Calculated properties

DFT-PBEsol run on Zr6Pd7Al16 in Fm-3m, (211) surface finished: surface energy = 1.91 J/m²